| Compound | Space group | Functional | Result | experiment |
|---|---|---|---|---|
| BaMg3(P2O7)2 | P21/c | HSE06 | calculated least direct gap 7.32 eV; calculated band gap with spin-orbit coupling 7.29 eV | - |
| Rb3La3US8 | R-3m | HSE06 | calculated least direct gap 2.62 eV | - |
| tetragonal Ag2MgSiS4 | I-4, tetragonal | HSE06+D3 | calculated least direct gap 3.31 eV; density 3.94 g/cm³; energy above competing phases 18 meV/atom | - |
| monoclinic Na3Bi2PuS6 | C2/m, monoclinic | r2SCAN | calculated least direct gap 1.02 eV; calculated band gap with spin-orbit coupling 0.63 eV | - |
| monoclinic MoTeCl3O2F3 | Cm, monoclinic | HSE06 | calculated least direct gap 4.42 eV; calculated band gap with spin-orbit coupling 4.17 eV | - |
| monoclinic BaSeO4 | P21/c, monoclinic | HSE06 | calculated least direct gap 6.16 eV; calculated band gap with spin-orbit coupling 6.09 eV | - |
| tetragonal PbSe | I4/mmm, tetragonal | HSE06 | calculated least direct gap 1.67 eV; calculated band gap with spin-orbit coupling 0.85 eV; calculated least direct gap with spin-orbit coupling 1.15 eV | PbSe (rocksalt, Fm-3m): smallest direct gap 0.29 eV (300 K), band gap 0.26 eV (direct) |
| BaScSe3 | C2/m | HSE06 | calculated least direct gap 2.63 eV; calculated band gap with spin-orbit coupling 2.26 eV | - |